According to optB86b-vdW, Pd has a conventional cell volume of 59.50 Å³ and a number of atoms in the cell of 4.
According to rVV10, AsF3 (Cmcm) (remark: doubtful: it relaxed to a cell whose proportions differ from the given one's by over 8%) has a conventional cell volume of 219.0 Å³ and a number of formula units Z of 4.